Formula & Symmetry & Case & Method & Remark & Result \\
\hline
Rb3NaB2O6 & P-3m1, No. 164 & - & HSE & - & sizes of the largest moments within atomic spheres (O) 0.23 μB \\
PtCaF6 & P-31c, No. 163 & (11-20) surface, F termination above 2 F & r²SCAN & - & outer atoms move out from slab middle (F) -0.78 Å \\
AgAlO2 & Pna21 & (100) surface, 5.3 Å film & HSE & - & mean distance to the nearest neighbour 1.855 Å; distance between the film's outermost nuclei 3.225 Å; shortest distance between two atoms 1.728 Å \\
Mo3RuIrPt & Amm2 & at 16 GPa & AM05 & - & calculated band gap 0.00 eV \\
TiLiKN2 & C2/m, No. 12 & - & r²SCAN & - & energy above hull 29 meV/atom; cohesive energy 4.39 eV/atom; density 2.78 g/cm³ \\
Cr3NiMg2S8 & R-3m, No. 166 & - & HSE & - & calculated gap of one spin 2.38 eV \\
Kr & Pm-3n, No. 223 & at 6 GPa & CHGNet 0.3.0+D3(BJ) (machine-learned potential) & - & lowest optical phonon at the zone centre (negative if imaginary) 12.70 cm⁻¹ \\
InNb2C MAX phase & - & (10-11) surface, a half layer of C termination above In & r²SCAN & - & tensile surface stress averaged over directions 1.1 N/m \\
YB2C2 & P4/mbm, No. 127 & - & r²SCAN & - & net magnetic moment 0.00 μB/atom \\
Rb2MgI2Cl2 & I4/mmm & - & AK13 & - & calculated band gap 5.25 eV \\
W3Pb4Sr11N12 & R3, No. 146 & - & r2SCAN+rVV10 & - & net magnetic moment 0.00 μB/atom \\
Sc5Si2Te & I4/mcm, No. 140 & (110) surface, a half layer of Sc2Te2 termination above 2 Sc & r²SCAN & - & outer atoms move out from slab middle (Te) 0.03 Å; outer atoms move out from slab middle (Sc) -0.12 Å \\
Mo2AlLiO8 & P-1, No. 2 & - & r²SCAN & without LO-TO splitting & highest zone-center phonon frequency 1002 cm-1 \\
GeSe2O6 & P21/c, No. 14 & substitutional S on the O site (SO), site 4e at 0.29 0.71 0.59, in the growth that favours it most & r2SCAN with HSE06 band edges & further charges may be stable & formation energy with Fermi level at valence band top (charge +4) -2.43 eV; formation energy with Fermi level at valence band top (charge +3) -0.48 eV; formation energy with Fermi level at valence band top (charge +2) 0.58 eV; formation energy with Fermi level at valence band top (charge +1) 1.75 eV; formation energy with Fermi level at valence band top (charge 0) 2.93 eV \\
TiMgTeO6 & P312, No. 149 & - & r²SCAN & - & volume 11.2 Å³/atom \\
GaCu2HoSr2O7 & Ima2, No. 46 & - & r2SCAN+U & - & net moment without 4f moments 0.00 μB per formula unit \\
AlGaMn & P42/mmc, No. 131 & - & r²SCAN & metallic, and in good metals electrons carry most of the heat & bulk over shear modulus 1.34; longitudinal sound speed 5.97 km/s; transverse sound speed 3.65 km/s; mean sound speed 4.03 km/s; Debye temperature 473 K; minimum lattice thermal conductivity 1.1 W/(m K) \\
ScAs3S6 & P21/m, No. 11 & - & r2SCAN + SOC & The undoped crystal's own electrons and holes change the coefficient by 10 μV/K or more up to 10¹⁸ per cm³ at 600 K and up to 10¹⁹ at 900 K, and the second set's often at heavier doping and lower temperature too. Those values, of which some even have their sign reversed, hang on the gap, and on giving electrons and holes the same relaxation time. r2SCAN usually makes a gap too narrow. HSE06 gives these bands a gap of 1.25 eV & undoped Seebeck coefficient with scattering by density of states (600 K) -486 μV/K; undoped Seebeck coefficient with scattering by density of states (900 K) -312 μV/K \\
AlIn4P4Sb & R3m, No. 160 & on the lattice of In4AlAs4Sb & GGA-PBEsol & - & lowest optical phonon at the zone centre (negative if imaginary) 37.61 cm⁻¹ \\
Pt6Y2Si & R-3m, No. 166 & - & r²SCAN & - & shear modulus 63.8 GPa; Young's modulus 172 GPa; Poisson ratio 0.34; density 14.4 g/cm³; hydrostatic bulk modulus 183 GPa; universal anisotropy index 0.31 \\
PdNa2O3 & C2/m, No. 12 & - & r²SCAN & - & mean Bader basin volume (Na) 7.5 Å³; mean Bader basin volume (Pd) 11.4 Å³; mean Bader basin volume (O) 13.2 Å³ \\
LaCeBr6 & Amm2 & - & r2SCAN+rVV10 & - & volume 30.4 Å³/atom \\
Bi2CuY6 & P-62m, No. 189 & - & r2SCAN+rVV10 & - & net spin moment (with spin-orbit coupling) 5.41 μB per formula unit \\
Co5Fe & P-3m1, No. 164 & - & r²SCAN & - & absorption of a small sphere in water (400 to 700 nm) 16 μm²/μm³; absorption of a small sphere in water (700 to 1350 nm) 4.8 μm²/μm³ \\